First-principles data

Sr2CrGeO6 (Fm-3m) by SevenNet-0 (machine-learned potential) → unit cell volume 465.9 Å³, number of formula units Z 4
Hf2Sn3S10 (P-3m1) by r2SCAN+D3(BJ) → unit cell volume (15 atoms) 339.7 Å³
K2AuH (R-3m) by MS1 → unit cell volume (hexagonal axes) 370.8 Å³, number of formula units Z 3
CeAgSn (P6_3mc) by DFT (PBEsol) → unit cell volume (Z = 2) 144.5 Å³
Th2PON (P3m1) by r2SCAN+rVV10 → unit cell volume 95.95 Å³, number of formula units Z 1, volume per atom 19.19 Å³
Ti3TaN (Pm-3m) by vdW-DF-cx → unit cell volume 71.18 Å³, number of formula units Z 1, volume per atom 14.24 Å³
Cr3RuO6(OH)2 (C2/m) by r2SCAN meta-GGA → unit cell volume (28 atoms) 245.3 Å³, volume per atom 8.760 Å³
MgPd2 (Pnma) by DFT (PBEsol) → unit cell volume (12 atoms) 180.8 Å³, volume per atom 15.07 Å³